Simulation summary

CsSc2Zr2N5 (R-3m) by r2SCAN meta-GGA -> fractional area of the dominant set of symmetry-equivalent faces on the Wulff polyhedron 76 %, elongation of the Wulff polyhedron 1
Tm3Co2Ge4 (C2/m) by r2SCAN meta-GGA -> 11 component of the elastic stiffness tensor in Voigt notation 165 GPa, 12 component of the elastic stiffness tensor in Voigt notation 91.0 GPa, 13 component of the elastic stiffness tensor in Voigt notation 43.3 GPa, 22 component of the elastic stiffness tensor in Voigt notation 194 GPa, 23 component of the elastic stiffness tensor in Voigt notation 45.1 GPa, 33 component of the elastic stiffness tensor in Voigt notation 224 GPa
DyPdAs (Pnma) by r2SCAN meta-GGA -> distance between the nearest palladium and arsenic atoms 2.61 Å, distance between the nearest dysprosium and arsenic atoms 2.90 Å
CsLa(CO3)2 (C2/c) by r2SCAN meta-GGA -> 11 component of the elastic stiffness tensor in Voigt notation 96.8 GPa, 12 component of the elastic stiffness tensor in Voigt notation 76.8 GPa, 13 component of the elastic stiffness tensor in Voigt notation 27.2 GPa, 22 component of the elastic stiffness tensor in Voigt notation 93.7 GPa, 23 component of the elastic stiffness tensor in Voigt notation 22.7 GPa, 33 component of the elastic stiffness tensor in Voigt notation 65.0 GPa
AlTiTaO6 (P42nm) by r2SCAN meta-GGA -> calculated Eg^dir 2.48 eV, calculated band gap with SOC 2.47 eV
Sr6AlRu2O12 (C2/m) by r2SCAN meta-GGA -> Ru a-axis RMS displacement at 298 K 0.051 Å, square root of the b-axis mean-square displacement of Ru at 298 K 0.053 Å, r.m.s. amplitude of thermal vibration of Ru along the c-axis at T = 298 K 0.056 Å, O a-axis RMS displacement at 298 K 0.088 Å, square root of the b-axis mean-square displacement of O at 298 K 0.089 Å, r.m.s. amplitude of thermal vibration of O along the c-axis at T = 298 K 0.086 Å
In2SnO (P63/mmc) by HSE06 hybrid DFT -> V/N 20.6 Å^3/atom
YCuS2(100) [Pnma]/BaHCl(001) [P4/nmm] interface by r2SCAN+rVV10 -> work per unit area to separate the interface into two free surfaces 0.360 J/m^2, shortest nearest-neighbour distance across the interface 2.79 Å, interface dipole 0.581 eV
CaCoP2O7 (P-1), at T = 600 K by r2SCAN+U -> force from third-order IFCs as % of that from second-order IFCs at classical thermal displacements 19, 4ph percentage of the scattering rate of heat-carrying modes 24, percentage of lattice thermal conductivity from wave-like tunnelling 53
BaPtPuS3 (Cmcm) by r2SCAN meta-GGA -> net magnetization 0.00 Bohr magnetons per atom
Lu4N2S3 (C2/m) by r2SCAN meta-GGA -> V/N 19.7 Å^3/atom
TiSb2(110) [I4/mcm]/SiO2(101) [I-42d] stack by r2SCAN+rVV10 with HSE06 band edges (remark: this method failed a lab check: a barrier's change between two metals on one substrate) -> ΦBn 2.67 eV, ΦBp 5.16 eV
Sc2Ni6B (Fm-3m), B-site C (C_B), 1 out of 4 by HSE06 hybrid DFT (remark: doubtful: the average over energy may be far from the value at the Fermi level itself, and can even change the other way) -> electronic DOS in a window of about ±0.4 eV centered on the Fermi energy 0.384 states/eV per atom
neodymium sesquitelluride (Nd2Te3) (Pnma), (001) surface plane, a half layer of Nd termination above Te, from the bulk band edges by r2SCAN+rVV10 (remark: 4f levels left out) -> surface electron affinity χ 4.24 eV
amorphous Fe–Co–B (76 at.% Fe, 12 at.% Co and 12 at.% B) by r2SCAN meta-GGA (remark: a learned potential made the glass; this method failed its lab check) -> lattice thermal conductivity κL at 300 K 0.96 W/mK
MnCr2V3(PO4)6 (P1) by r2SCAN+U -> electron occupation of the 3p subshell per phosphorus atom 1.0, P 3p-band center vs. VBM (occupied states) -6.84 eV, electron occupation of the 2p subshell per oxygen atom 5.0, O 2p-band center vs. VBM (occupied states) -4.67 eV
Sc2Pt2Ga3Al (Cm) by r2SCAN meta-GGA -> unscreened Drude plasma energy 4.12 eV, minimum Drude plasma frequency over polarization directions 3.35 eV, lowest plasmon energy 15.86 eV, plasmonic figure of merit −ε′/ε″ at 633 nm 0.04, fraction of incident sunlight absorbed by an opaque specimen 44 %, fraction of daylight transmitted by a 10-nm-thick film 24 %
NiMo3S4 (P-1) by r2SCAN meta-GGA -> electric field gradient Vzz at Ni -6.08 ×10²¹ V/m², Ni quadrupolar asymmetry parameter ηQ 0.52, magnitude of e²qQ/h at the Ni site 23.8 MHz, highest ν_NQR(Ni) 12.4 MHz
BaAgB3S6 (Cc) by r2SCAN meta-GGA -> electron DOS mass mde 6.1 mₑ, NC (300 K) 3.8e+20 cm^-3, energy difference between the first and second conduction bands 0.00 eV, hole effective mass mp* 2.2 mₑ, m*_DOS,h 3.0 mₑ, Nv at 300 K 1.3e+20 cm^-3
InGaZnO4 (P2/m), W on In's site next to interstitial F, an ordered alloy by PBE0 (remark: W_In(+3) may not be converged; F_i can rearrange into a lower defect) -> binding energy of the complex (W_In^{•••} + F_i′ ⇌ (W_In-F_i)^{••}, positive if bound) 1.47 eV
TaPd15Sn4 (P4/mmm) by r2SCAN meta-GGA -> density of states at the Fermi energy 0.14 per eV per atom
α-Al2O3 (R-3c), H on O's site by r2SCAN with HSE06 band edges (remark: further charges may be stable) -> N_unpaired (q = +1) 0.00, N_unpaired (q = 0) 1, N_unpaired (q = -1) 0.00
Y2ReB6 (Pbam) by r2SCAN meta-GGA -> optical absorption per unit volume of a small spherical particle in water between 400 and 700 nm 10 μm²/μm³, optical absorption per unit volume of a small spherical particle in water between 700 and 1350 nm 5.9 μm²/μm³
AgPS (Pnma) by r2SCAN + spin-orbit coupling (remark: The undoped crystal's own electrons and holes change the coefficient by 10 μV/K or more up to 10¹⁹ per cm³ at 600 K and up to 10²⁰ at 900 K, and the second set's often at heavier doping and lower temperature too. Those values, of which some even have their sign reversed, hang on the gap, and on giving electrons and holes the same relaxation time. r2SCAN usually makes a gap too narrow. HSE06 gives these bands a gap of 0.89 eV) -> intrinsic Saa(300 K) 534 μV/K, intrinsic Saa(600 K) 356 μV/K, intrinsic Saa(900 K) 298 μV/K, undoped b-axis Seebeck coefficient at 300 K -118 μV/K, undoped b-axis Seebeck coefficient at 600 K -132 μV/K, undoped b-axis Seebeck coefficient at 900 K -130 μV/K
NiPd3Sb2 (Ibam) by r2SCAN meta-GGA -> ρλ along the worst axis 14.5 ×10⁻¹⁶ Ω m²
Cu2Au5Zn5 (C2/m) by r2SCAN meta-GGA -> average partial charge on copper by Bader partitioning 0.16 e, average partial charge on gold by Bader partitioning -0.58 e, average partial charge on zinc by Bader partitioning 0.51 e
Al(111) [Fm-3m]/P2O5(100) [Pnma] stack by r2SCAN+rVV10 with HSE06 band edges (remark: this method failed a lab check: a barrier's change between two metals on one substrate) -> ΦBn 0.675 eV, ΦBp 6.93 eV
Li4I2BrCl (Pmn21) by r2SCAN+rVV10 -> a-axis hole effective mass 0.46 mₑ, hole eff. mass (c direction) 4.5 mₑ, b-axis hole mass mh,b 17 mₑ
C10H14N4O2 (Cc) by r2SCAN+rVV10 -> a-axis hole effective mass 3.9 mₑ, hole effective mass perpendicular to the ab plane 14 mₑ, b-axis hole mass mh,b 18 mₑ
α-quartz silicon dioxide (P3221), Zr–C complex (Zr_Si–C_O) by PBE0 (remark: C_O–Zr_Si(+4) has rearranged away from the named sites; C_O–Zr_Si(+4) may not be converged; C_O–Zr_Si(+3) has rearranged away from the named sites; C_O–Zr_Si(+3) may not be converged; the host may rearrange around C_O–Zr_Si(+4); a lower state of C_O–Zr_Si(+4) may be missing) -> transition level ε(3+/4+) measured from the VBM 0.72 eV
SrZn5 (P6/mmm), neutral Zn vacancy (V_Zn), 2c position, (x, y, z) = (1/3, 2/3, 0), zinc-rich regime by r2SCAN meta-GGA -> unrelaxed defect formation energy 0.90 eV
LaInF6 (Fm-3m) by r2SCAN meta-GGA -> 11 component of the elastic stiffness tensor in Voigt notation 191 GPa, 12 component of the elastic stiffness tensor in Voigt notation 17.9 GPa, 44 component of the elastic stiffness tensor in Voigt notation 8.0 GPa